{"formula": "CdLiF3", "sg": "P6322, hexagonal", "xc": "r2SCAN", "energy offset between the first and second valence bands [eV]": 0.25}
{"formula": "TiO4S", "sg": "I-4, tetragonal", "xc": "r²SCAN+U+rVV10", "crystallographic density Dx [g/cm^3]": 3.07, "formation energy ΔEcp relative to the most competing phases [meV per atom]": 109}
{"formula": "C11H13Cl2N3O8", "sg": "P21, monoclinic", "xc": "r²SCAN+rVV10 shifted to the HSE06 gap", "refractive index along the b axis at 589 nm": 1.66, "real part of the refractive index at 589 nm with the electric field 38° off the a axis": 1.73, "refractive index at 589 nm at 22° to the c axis": 1.82}
{"formula": "SrZnCo(PO4)2", "sg": "P-1", "xc": "r²SCAN+U", "number of electrons in occupied 3d states per Zn atom": 9.9, "centroid of the occupied Zn 3d PDOS (E_VBM = 0) [eV]": -4.80, "number of electrons in occupied 3d states per Co atom": 7.2, "centroid of the occupied Co 3d PDOS (E_VBM = 0) [eV]": -2.40, "number of electrons in occupied 3p states per P atom": 1.0, "centroid of the occupied P 3p PDOS (E_VBM = 0) [eV]": -5.62}
{"formula": "amorphous Ga78Sn22 oxide", "xc": "r²SCAN+rVV10", "remark": "a learned potential made the glass", "cv (harmonic, 100 K) [kJ/(kg K)]": 0.186, "cv (harmonic, 150 K) [kJ/(kg K)]": 0.281, "cv (harmonic, 200 K) [kJ/(kg K)]": 0.356, "cv (harmonic, 250 K) [kJ/(kg K)]": 0.412, "cv (harmonic, 300 K) [kJ/(kg K)]": 0.455, "cv (harmonic, 400 K) [kJ/(kg K)]": 0.510}
{"formula": "CoLa2Ba", "sg": "P-3m1, trigonal", "xc": "r2SCAN", "remark": "metallic, and in good metals electrons carry most of the heat", "B/G": 2.53, "speed of longitudinal sound waves [km/s]": 2.47, "transverse sound velocity [km/s]": 1.25, "average acoustic velocity [km/s]": 1.41, "Debye temp. [K]": 126, "κL,min [W m-1 K-1]": 0.25}
{"formula": "baddeleyite (ZrO2)", "case": "pair made of a H interstitial and an Y dopant on a Zr site (H(i)–Y(Zr))", "xc": "HSE06", "ε(+/0) − Ev [eV]": 0.35, "Ec − ε(+/0) [eV]": 4.86, "ε(0/2−) − Ev [eV]": 4.22, "Ec − ε(0/2−) [eV]": 0.99}
{"formula": "Cu3Nb2O8", "sg": "P-1", "case": "(001) surface", "xc": "r2SCAN", "valence band maximum below the vacuum level [eV]": 6.93}